{"compound": "Sc2TaN3", "space_group": "Pnma", "method": "DFT-r2SCAN", "shear modulus μ [GPa]": 187, "E [GPa]": 454, "Poisson's ratio": 0.21, "mass density [g/cm3]": 7.95, "bulk modulus of elasticity [GPa]": 263, "elastic anisotropy index Aᵁ": 0.07}
{"compound": "LaFeNi3Cu", "space_group": "P-6m2", "method": "DFT-r2SCAN", "shear modulus μ [GPa]": 57.9, "E [GPa]": 151, "Poisson's ratio": 0.31, "mass density [g/cm3]": 8.20, "bulk modulus of elasticity [GPa]": 129, "elastic anisotropy index Aᵁ": 0.09}
{"compound": "MnGaSn", "space_group": "I4/mmm", "method": "DFT-r2SCAN", "shear modulus μ [GPa]": 38.3, "E [GPa]": 96.5, "Poisson's ratio": 0.26, "mass density [g/cm3]": 7.13, "bulk modulus of elasticity [GPa]": 65.8, "elastic anisotropy index Aᵁ": 0.22}
{"compound": "Y5Ir2", "space_group": "C2/c", "method": "DFT-r2SCAN", "shear modulus μ [GPa]": 23.7, "E [GPa]": 63.9, "Poisson's ratio": 0.35, "mass density [g/cm3]": 7.45, "bulk modulus of elasticity [GPa]": 70.6, "elastic anisotropy index Aᵁ": 0.91}
{"compound": "CaLaCu2Ga2", "space_group": "P-3m1", "method": "DFT-r2SCAN", "shear modulus μ [GPa]": 24.3, "E [GPa]": 64.2, "Poisson's ratio": 0.32, "mass density [g/cm3]": 5.71, "bulk modulus of elasticity [GPa]": 56.0, "elastic anisotropy index Aᵁ": 0.73}
{"compound": "ordered Ag2Te0.5Se0.5", "space_group": "Amm2", "method": "DFT-r2SCAN", "shear modulus μ [GPa]": 11.5, "E [GPa]": 32.3, "Poisson's ratio": 0.40, "mass density [g/cm3]": 7.75, "bulk modulus of elasticity [GPa]": 51.3, "elastic anisotropy index Aᵁ": 1.9}
{"compound": "NiAs-type ScTe", "space_group": "P63/mmc", "method": "r2SCAN+rVV10", "shear modulus μ [GPa]": 38.7, "E [GPa]": 98.1, "Poisson's ratio": 0.27, "mass density [g/cm3]": 5.66, "bulk modulus of elasticity [GPa]": 68.6, "elastic anisotropy index Aᵁ": 1.3, "observed": "density = 5.65 g/cm³ (hexagonal, 298 K)"}
{"compound": "CaGa2As2", "space_group": "P6_3/mmc", "method": "DFT-r2SCAN", "shear modulus μ [GPa]": 45.5, "E [GPa]": 110, "Poisson's ratio": 0.21, "mass density [g/cm3]": 4.78, "bulk modulus of elasticity [GPa]": 62.2, "elastic anisotropy index Aᵁ": 0.02, "observed": "CaGa2As2 (trigonal): density = 4.793 g/cm³ (200 K, calculated from X-ray cell)"}